{"formula": "monoclinic Pb2TeO5", "sg": "#15", "xc": "r2SCAN meta-GGA", "electron polaron level depth (E_CBM − ε_pol) [eV]": 1.58, "self-trapping energy E_ST for electrons [eV]": 0.43, "electron self-trapping energy at a metal or metalloid site [eV]": 0.43}
{"formula": "double perovskite Ba2MgMoO6", "xc": "r2SCAN meta-GGA", "electron polaron level depth (E_CBM − ε_pol) [eV]": 1.10, "self-trapping energy E_ST for electrons [eV]": 0.27}